Calculations on Fe1 Pt1 Sb2 Ti2 (space group #122) (T/K = 300) with DFT (r2SCAN) yield a frequency below which heat is carried (50%) of 56 cm-1 and a frequency below which heat is carried (90%) of 138 cm-1.
Calculations on Ga1 In1 Se2 Te2 Zn1 (space group #1) (T/K = 600) with r2SCAN+rVV10 yield a frequency below which heat is carried (50%) of 31 cm-1 and a frequency below which heat is carried (90%) of 57 cm-1.
Calculations on O6 Ru1 Sb1 Sc1 (space group #102) (T/K = 300) with DFT (r2SCAN) yield a frequency below which heat is carried (50%) of 84 cm-1 and a frequency below which heat is carried (90%) of 207 cm-1.
Calculations on Cu4 Se4 Ti1 (space group #121) (T/K = 300) with DFT (r2SCAN) yield a frequency below which heat is carried (50%) of 28 cm-1 and a frequency below which heat is carried (90%) of 56 cm-1.
With DFT (r2SCAN), we obtain for BaMn2As2 (barium manganese arsenide) (space group #139) (T/K = 300) a frequency below which heat is carried (50%) of 57 cm-1 and a frequency below which heat is carried (90%) of 163 cm-1.
Calculations on berlinite (aluminium orthophosphate) (space group #152) (T/K = 300) with DFT (r2SCAN) yield a frequency below which heat is carried (50%) of 67 cm-1.
Calculations on Cd4 Cs1 P3 (space group #123) (T/K = 300) with r2SCAN+rVV10 yield a frequency below which heat is carried (50%) of 39 cm-1 and a frequency below which heat is carried (90%) of 120 cm-1.
With DFT (r2SCAN), we obtain for CaMgSnO4 (space group Imma) (at 300 K) a frequency below which heat is carried (50%) of 72 cm-1 and a frequency below which heat is carried (90%) of 205 cm-1.
With DFT (r2SCAN), we obtain for MoPt2-type VPt2 (space group Immm) (at 300 K) a frequency below which heat is carried (50%) of 78 cm-1 and a frequency below which heat is carried (90%) of 163 cm-1.
With DFT (r2SCAN), we obtain for Ba3ZnNb2O9 (barium zinc niobium oxide) (space group #164) (T/K = 300) a frequency below which heat is carried (50%) of 73 cm-1 and a frequency below which heat is carried (90%) of 301 cm-1.
With r2SCAN+rVV10, we obtain for Cu1 Rb1 Se4 Sm2 (space group #63) (T/K = 300) a frequency below which heat is carried (50%) of 35 cm-1 and a frequency below which heat is carried (90%) of 82 cm-1.
Calculations on Mo3 S6 Se2 W1 (space group #187) (T/K = 600) with r2SCAN+rVV10 yield a frequency below which heat is carried (50%) of 105 cm-1 and a frequency below which heat is carried (90%) of 156 cm-1.